r²SCAN gives CaAg3Au2 [C2/m] a smallest silver–silver separation d_min of 2.78 Å, a nearest-neighbour Ag–Au distance of 2.78 Å, a smallest gold–gold separation d_min of 2.78 Å and a nearest-neighbour Ca–Au distance of 3.05 Å.

r²SCAN predicts that Ti2VIr intermetallic [#40] has a nearest-neighbour Ti–V distance of 2.44 Å, a smallest titanium–titanium separation d_min of 2.49 Å and a nearest-neighbour V–Ir distance of 2.72 Å.

r²SCAN gives Ba2Zn3In4Al intermetallic [#115] a nearest-neighbour Zn–In distance of 2.74 Å, a nearest-neighbour In–Al distance of 2.80 Å and a nearest-neighbour Ba–In distance of 3.57 Å.

r2SCAN+rVV10 predicts that thallium beryllium neptunium chloride (TlBe2NpCl8) [#148] has a nearest-neighbour Be–Cl distance of 1.93 Å, a nearest-neighbour Np–Cl distance of 2.76 Å and a nearest-neighbour Tl–Cl distance of 3.49 Å.

r²SCAN predicts that CsTlPuO4 [Imma] has a nearest-neighbour Pu–O distance of 1.87 Å, a nearest-neighbour Tl–O distance of 2.79 Å and a nearest-neighbour Cs–O distance of 2.91 Å.

r²SCAN gives Ra3SrCa2Mo2O12 [P-4m2] a nearest-neighbour Mo–O distance of 1.91 Å, a nearest-neighbour Ca–O distance of 2.26 Å, a nearest-neighbour Sr–O distance of 2.94 Å and a nearest-neighbour Ra–O distance of 2.97 Å.

r²SCAN predicts that Fe2Rh4GaAl [P4/mmm] has a nearest-neighbour Fe–Rh distance of 2.59 Å, a nearest-neighbour Rh–Al distance of 2.59 Å and a nearest-neighbour Rh–Ga distance of 2.59 Å.

r²SCAN predicts that Cu4Au2Al intermetallic [#65] has a smallest copper–copper separation d_min of 2.48 Å, a nearest-neighbour Cu–Al distance of 2.57 Å and a nearest-neighbour Cu–Au distance of 2.63 Å.

r2SCAN+rVV10 gives Cs6Au2I2Br [#12] a nearest-neighbour Cs–Au distance of 3.60 Å, a nearest-neighbour Cs–Br distance of 3.61 Å and a nearest-neighbour Cs–I distance of 3.80 Å.

r2SCAN+U gives cerium thorium oxide (Ce3Th2O9) [#8] a nearest-neighbour Ce–O distance of 2.24 Å and a nearest-neighbour Th–O distance of 2.37 Å.

r²SCAN predicts that YZnIn6 intermetallic [#123] has a nearest-neighbour Zn–In distance of 3.11 Å, a smallest indium–indium separation d_min of 3.15 Å and a nearest-neighbour Y–In distance of 3.30 Å.

r²SCAN predicts that rubidium lithium iridium fluoride (Rb2LiIrF6) [#225] has a nearest-neighbour Ir–F distance of 2.03 Å, a nearest-neighbour Li–F distance of 2.10 Å and a nearest-neighbour Rb–F distance of 2.92 Å.

r²SCAN gives TiFe3 intermetallic [#63] a smallest iron–iron separation d_min of 2.48 Å and a nearest-neighbour Ti–Fe distance of 2.49 Å.

r2SCAN+rVV10 gives Ag2IrCl6 [R-3] a nearest-neighbour Ir–Cl distance of 2.33 Å and a nearest-neighbour Ag–Cl distance of 2.68 Å.

r²SCAN gives NbW2Mo intermetallic [#216] a nearest-neighbour Nb–Mo distance of 2.76 Å, a nearest-neighbour Nb–W distance of 2.76 Å and a smallest tungsten–tungsten separation d_min of 2.76 Å.

r2SCAN+rVV10 gives Pt3RhTe8 [R-3m] a nearest-neighbour Rh–Te distance of 2.65 Å and a nearest-neighbour Pt–Te distance of 2.67 Å.

r²SCAN gives NiCu5 intermetallic [#38] a smallest copper–copper separation d_min of 2.48 Å and a nearest-neighbour Ni–Cu distance of 2.48 Å.

r2SCAN+rVV10 predicts that Sn3SeS2 [#164] has a nearest-neighbour Sn–S distance of 2.90 Å and a nearest-neighbour Sn–Se distance of 2.98 Å.

r²SCAN gives Ba2Rh3PdSn4 intermetallic [#115] a nearest-neighbour Pd–Sn distance of 2.68 Å, a nearest-neighbour Rh–Sn distance of 2.68 Å and a nearest-neighbour Ba–Rh distance of 3.50 Å.

r²SCAN predicts that rhodium aluminum germanide (Rh2Al8Ge) [#12] has a smallest aluminum–aluminum separation d_min of 2.42 Å, a nearest-neighbour Rh–Al distance of 2.52 Å and a nearest-neighbour Al–Ge distance of 2.58 Å.

r2SCAN+rVV10 gives Na2CePuTe4 [P2/m] a nearest-neighbour Pu–Te distance of 3.15 Å, a nearest-neighbour Ce–Te distance of 3.19 Å and a nearest-neighbour Na–Te distance of 3.22 Å.

r²SCAN predicts that Zr4CS5 [C2/m] has a nearest-neighbour Zr–C distance of 2.35 Å and a nearest-neighbour Zr–S distance of 2.52 Å.

r²SCAN gives Mn2NbAl intermetallic [#225] a nearest-neighbour Mn–Al distance of 2.69 Å and a nearest-neighbour Mn–Nb distance of 2.69 Å.

r²SCAN predicts that CoSbAs [#14] has a nearest-neighbour Co–As distance of 2.32 Å and a nearest-neighbour Co–Sb distance of 2.56 Å.

r2SCAN+rVV10 gives cesium erbium selenide (CsErSe2) [#166] a nearest-neighbour Er–Se distance of 2.85 Å and a nearest-neighbour Cs–Se distance of 3.55 Å.

r2SCAN+U gives strontium nickel fluoride (SrNiF5) [#15] a nearest-neighbour Ni–F distance of 1.78 Å and a nearest-neighbour Sr–F distance of 2.39 Å.

r²SCAN gives La3Ga3Ge2 [Cmcm] a smallest gallium–gallium separation d_min of 2.40 Å, a nearest-neighbour Ga–Ge distance of 2.52 Å, a nearest-neighbour La–Ga distance of 3.04 Å and a nearest-neighbour La–Ge distance of 3.18 Å.

r²SCAN gives strontium copper zirconium selenide (Sr2Cu2ZrSe5) [#12] a nearest-neighbour Cu–Se distance of 2.40 Å, a nearest-neighbour Zr–Se distance of 2.72 Å and a nearest-neighbour Sr–Se distance of 3.04 Å.

r²SCAN gives La5Ru intermetallic [#12] a nearest-neighbour La–Ru distance of 2.74 Å and a smallest lanthanum–lanthanum separation d_min of 3.54 Å.

r2SCAN+rVV10 gives Ba6RhO2 [P-1] a nearest-neighbour Ba–O distance of 2.47 Å and a nearest-neighbour Ba–Rh distance of 2.89 Å.

r²SCAN predicts that Mg3Rh4Ga intermetallic [#166] has a nearest-neighbour Rh–Ga distance of 2.58 Å and a nearest-neighbour Mg–Rh distance of 2.61 Å.